Calculated properties

| Compound | Space group | Case | Theory | Remark | Result |
|---|---|---|---|---|---|
| Ho2NiAs2 | P63/mmc | - | r2SCAN meta-GGA | 4f levels left out | theoretical band gap E_g 0.00 eV |
| K2NiF4-type calcium orthosilicate | - | neutral oxygen vacancy, Wyckoff position 4c at (0, 0.5, 0), O-rich limit | r2SCAN meta-GGA | - | ΔE_f 6.45 eV |
| ordered Mg0.25Zn0.75S | I-42m | - | r2SCAN meta-GGA | - | ΔE_f -1.14 eV per atom |
| Sc8C3NSe3 | R-3m | - | r2SCAN meta-GGA | metallic, and in good metals electrons carry most of the heat | B/G 1.40; speed of sound (longitudinal) 7.25 km/s; shear-wave speed c_s 4.38 km/s; Debye sound velocity v_D 4.85 km/s; Debye temperature T_D 565 K; minimum lattice contribution to the thermal conductivity 1.4 W/(m K) |
| In4NP2As | C2 | - | r2SCAN meta-GGA | - | ΔE_f -0.22 eV per atom |
| Cu3ClI2 | Imm2 | - | GW (G0W0@PBEsol) | - | theoretical direct gap E_g,dir 1.889 eV |
| ThCd2Sn | P4/mmm | - | r2SCAN meta-GGA | - | lightness (L*) 82; color coordinate a* 2; CIELAB yellow-blue coordinate b* 4; chroma (C*_ab) 5 |
| NaCaPuCl6 | P-31c | - | r2SCAN+rVV10 | - | energy above hull (E_hull) 42 meV/atom; crystal binding energy relative to isolated atoms 4.15 eV per atom; mass density 3.44 g/cm³; energy of formation including the spin-orbit interaction -2.477 eV per atom |
| yttrium oxytelluride | P-3m1 | - | r2SCAN meta-GGA | - | theoretical direct gap E_g,dir 1.249 eV |
| Ca2Ag2Al3 | C2/m | - | r2SCAN meta-GGA | - | average Bader volume per Ca atom 14.7 Å³; average Bader volume per Ag atom 29.5 Å³; average Bader volume per Al atom 20.3 Å³ |
| AlO glass (atomic ratio Al:O = 40:60) | - | aluminum-site tellurium | HSE06 hybrid DFT | this method failed its lab check; a learned potential made the glass | std. dev. of the +3/+2 charge transition level (above VBM, over sites) 0.58 eV; std. dev. of the +2/+1 charge transition level (above VBM, over sites) 0.46 eV; std. dev. of the +1/0 charge transition level (above VBM, over sites) 0.38 eV; std. dev. of the +3/+1 charge transition level (above VBM, over sites) 0.49 eV |
| Ba4ZrN4 | P-1 | - | r2SCAN with spin–orbit coupling | The undoped crystal's own electrons and holes change the coefficient by 10 μV/K or more up to 10¹⁸ per cm³ at 900 K, and the second set's often at heavier doping and lower temperature too. Those values hang on the gap, and on giving electrons and holes the same relaxation time. r2SCAN usually makes a gap too narrow | Seebeck coefficient α (undoped, direction of maximum σ, T = 600 K) -556 μV K⁻¹; Seebeck coefficient α (undoped, direction of maximum σ, T = 900 K) -687 μV K⁻¹; Seebeck coefficient S of the undoped material at 600 K along the axis of second-highest conductivity -834 μV K⁻¹; Seebeck coefficient S of the undoped material at 900 K along the axis of second-highest conductivity -389 μV K⁻¹; intrinsic Seebeck coefficient along the least conductive principal axis at 600 K 460 μV K⁻¹; intrinsic Seebeck coefficient along the least conductive principal axis at 900 K 99 μV K⁻¹ |
| Ca2LaNi2 | C2/c | - | r2SCAN meta-GGA | - | mean net atomic charge of Ca from Bader analysis 1.09 e; mean net atomic charge of La from Bader analysis 0.98 e; mean net atomic charge of Ni from Bader analysis -1.44 e |
| HfZrON2 | I4mm | temp. 300 K | r2SCAN meta-GGA | - | κ_L 21 W/(m K); lattice thermal conductivity κ_l in the absence of isotopic disorder 21 W/(m K); lattice thermal conductivity κ_L for 100 nm grains 10 W/(m K); lattice component of thermal diffusivity 12 mm²/s; isochoric volumetric heat capacity 1.77 MJ/(m³ K); heat-capacity-weighted anharmonic phonon linewidth as a percentage of frequency 1.6 |
| AlB2-type scandium diboride | P6/mmm | +1.6% equibiaxial strain in (0001) | DFT (PBEsol) | - | lowest zone-centre optic mode frequency (negative when imaginary) 416.6 cm-1 |
| RbKIn2Cl8 | I-4 | - | r2SCAN+rVV10 | - | effective hole mass parallel to the ab plane 4.3 m_e |
| (100) Sr2HfSnO6 surface | I4/m | d_slab = 5.7 Å | r2SCAN meta-GGA | - | E_vac − E_VBM 5.63 eV |
| Fr2KYCl6 | Fm-3m | - | r2SCAN+rVV10 | - | energy above hull (E_hull) 0.0 meV/atom; mass density 3.81 g/cm³; energy of formation including the spin-orbit interaction -2.527 eV per atom |
| In4AlAs4Sb | R3m | in the unit cell of In4AlP4Sb | HSE06 hybrid DFT | - | theoretical direct gap E_g,dir 0.275 eV |
| Zr5Sb3S | P63/mcm | Hf at infinite dilution | r2SCAN meta-GGA | it replaces Zr; with a chemical potential of -0.96 eV for the replaced atom | enthalpy of solution from the pure element -0.52 eV |
| Ti2CB | P-3m1 | - | SCAN | - | cell volume per atom 10.8 Å3/atom |
| amorphous Ta75Ba25 oxide | - | - | r2SCAN+rVV10 | a learned potential made the glass | ρ 7.018 g/cm³; Young's modulus 65.679 GPa; mean coordination of the cations 6.234; mean bond length 2.238 angstrom; formation energy E_f -3.151 eV per atom |
| SbP2 | C2/m | - | r2SCAN+rVV10 | - | zz component of the Sb electric-field-gradient tensor in its principal axis system -12.6 ×10²¹ V/m²; asymmetry parameter η of the Sb EFG tensor 0.03; absolute value of eQV_zz/h at the antimony nucleus 165 MHz; highest nuclear quadrupole resonance frequency of antimony 49.6 MHz |
| P-1 In4Sn3O12(001) covered by Cmce Ga(111), coincidence cell 2 | - | - | r2SCAN+rVV10 | this method failed a lab check: work of separation | work of separation 1.68 J/m2 |